Calculated properties

* La-Ni-Ga compound La₅NiGa₂ (Pbam), (110) surface plane, terminated by a half layer of Ni over La: r2SCAN surface energy 0.86 J/m^2
* Y₄Si₃H₄Br₄F₁₀(001) slab (P1̄): r2SCAN surface energy 0.01 J/m^2
* La₄Mg₃O₉ (lanthanum magnesium oxide) (Cc), (102̄) surface plane: r2SCAN (remark: perhaps lowered by a distortion) surface energy 0.95 J/m^2
* monoclinic aluminum orthoniobate(110) slab: r2SCAN surface energy 0.98 J/m^2
* indium monoantimonide (InSb) (P4₂/mnm), (001) surface plane, film 11.6 angstroms in thickness: LDA (remark: doubtful: it includes the strain energy of another functional's geometry) surface energy 0.45 J/m^2
* CsNaPbO₃ (cesium sodium lead oxide) (C2/c), (010) surface plane: r²SCAN+rVV10 surface energy 0.66 J/m^2
* YRuBeB (yttrium ruthenium beryllium boride) (Pna2₁), (110) surface plane: r2SCAN surface energy 1.90 J/m^2
* NaLiO (sodium lithium oxide) (Pnma), (011) surface plane: r2SCAN surface energy 0.63 J/m^2
* Ta₂CoB₂ (tantalum cobalt boride) (P4/mbm), (201) surface plane: PBEsol surface energy 3.11 J/m^2
* AgCd3 (I4/mmm), (110) surface: r2SCAN surface energy 0.57 J/m^2
* calcite-type GaBO3 (R-3c), (01-18) surface: r²SCAN+rVV10 surface energy 1.39 J/m^2
* AlZn₁₆Cd₁₅PTe₃₁(111̄) slab (Cm): r2SCAN surface energy 0.28 J/m^2
* Li9La2As5 (P63mc), (11-20) surface: r2SCAN surface energy 0.72 J/m^2
* SiTeS (Ima2), (013) surface: r²SCAN+rVV10 surface energy 0.13 J/m^2
* Te3Se3 (Cm), (100) surface: r²SCAN+rVV10 surface energy 0.14 J/m^2
* Dy4MgS7 (C2/m), (20-3) surface: r²SCAN+rVV10 surface energy 0.82 J/m^2
* WCo2Zn (Fm-3m), (331) surface: r2SCAN surface energy 2.89 J/m^2
* Mn-Sn compound Mn₃Sn (Fm3̄m), (311) surface plane: r2SCAN surface energy 1.19 J/m^2
* Ta4CN (C2/m), (010) surface, 7.7 Å film: r2SCAN surface energy 3.35 J/m^2
* Y2Si2O7 (P21/m), (011) surface: r2SCAN surface energy 1.17 J/m^2
* P3N5 (Pna21), (010) surface: r2SCAN surface energy 1.21 J/m^2
* V-Mo compound V₈Mo₃ (C2/m), (001) surface plane, film 11.3 angstroms in thickness: r2SCAN surface energy 3.10 J/m^2
* Ba3Ta6Si4O26 (P-62m), (20-21) surface: r2SCAN (remark: may be polar) surface energy 1.55 J/m^2
* Ag₃RhP₂O₈(001) slab (C2/m), terminated by a half layer of Ag over O: r2SCAN surface energy 0.55 J/m^2